Simulation summary

| crystal | space group | case | method | remark | result |
|---|---|---|---|---|---|
| Pt2CsSe3 | R-3m | - | r2SCAN and r2SCAN+rVV10 | - | electronic permittivity 8.37; ionic permittivity 1.80; refractive index 2.89; birefringence 1.139; reflectance below the gap 0.237; electronic polarisability 28.4 Å³ per formula unit |
| Y8Sb3AsTe4 | R-3m | - | r2SCAN+rVV10 | - | width of hyperbolic range 0.00 eV; mean interband ε2 from 800 to 2500 nm 4.3 |
| Hf4LaSe8 | R-3m | - | r2SCAN+rVV10 | - | resistivity times mean free path along worst axis 155 ×10⁻¹⁶ Ω m² |
| ZnCoY6 | I4/mmm | - | DFT (r2SCAN) | - | resistivity times mean free path along worst axis 56.1 ×10⁻¹⁶ Ω m² |
| RhPdZnSn | I-4m2 | - | DFT (r2SCAN) | - | field gradient Vzz (Rh) 3.37 ×10²¹ V/m²; field gradient's asymmetry (Rh) 0.00; field gradient Vzz (Pd) 4.87 ×10²¹ V/m²; field gradient's asymmetry (Pd) 0.00; quadrupole coupling size (Pd) 77.7 MHz; highest NQR line (Pd) 23.3 MHz |
| Fm-3m PtSn2(111) on Pnma CaTiO3(010) | - | - | r2SCAN+rVV10 with HSE06 band edges | this method failed a lab check: a barrier's change between two metals on one substrate | electron barrier 0.55 eV; hole barrier 3.38 eV |
| NbBr4 | C2/m | (20-1) surface, ending in 3 Br over Br, from the bulk band edges | r2SCAN+rVV10 | - | surface ionization energy 6.37 eV |
| bismuth diselenide (BiSe2) | C2/m | - | HSE06 with spin–orbit coupling | - | undoped Seebeck coefficient (best conducting, 600 K) -154 μV/K; undoped Seebeck coefficient (best conducting, 900 K) -89 μV/K; undoped Seebeck coefficient (second, 600 K) 297 μV/K; undoped Seebeck coefficient (second, 900 K) 243 μV/K; undoped Seebeck coefficient (third, 600 K) -408 μV/K; undoped Seebeck coefficient (third, 900 K) -301 μV/K |